Computed values

## HfGaB$_4$ (space group Immm)
DFT (PBEsol) results
unit cell volume (Z = 2): 116.5 Å³

## MgSbTe (space group P4/mmm)
r2SCAN+rVV10 results
unit cell volume: 184.1 Å³
number of atoms in the cell: 6

## HfZr$_3$Se$_{12}$ (space group Cm)
HSE06+D3 results
unit cell volume: 771.0 Å³
number of formula units Z: 2

## CdAl$_2$SnO$_6$ (space group P$\bar{3}$m1)
rev-vdW-DF2 results
unit cell volume (10 atoms): 117.7 Å³

## VCr2 (space group Cmcm)
r2SCAN meta-GGA results
unit cell volume: 153.6 Å³
number of atoms in the cell: 12

## CaMg2CdO4 (space group Cmmm)
PET-OMat-S (machine-learned potential) results
unit cell volume (16 atoms): 193.5 Å³
volume per atom: 12.09 Å³

## MoRh$_6$Al (space group P4/mmm)
DFT (PBEsol) results
unit cell volume: 109.1 Å³
number of atoms in the cell: 8
volume per atom: 13.64 Å³

## ScYO$_3$ (space group R$\bar{3}$c)
DFT (PBEsol) results
unit cell volume (hexagonal axes, Z = 6): 414.2 Å³

## Ga4AlAsPSb3 (space group Cm)
r2SCAN meta-GGA results
unit cell volume: 514.9 Å³
number of atoms in the cell: 20

## ScPdB (space group P$\bar{6}$2m)
r2SCAN meta-GGA results
unit cell volume (Z = 6): 242.3 Å³
volume per atom: 13.46 Å³

## Y$_2$Fe$_9$Al$_8$ (space group R$\bar{3}$m)
r2SCAN meta-GGA results
unit cell volume (hexagonal axes, 57 atoms): 841.3 Å³

## Ti2Cu3Al (space group P63/mmc)
r2SCAN meta-GGA results
unit cell volume: 166.9 Å³
number of atoms in the cell: 12
volume per atom: 13.91 Å³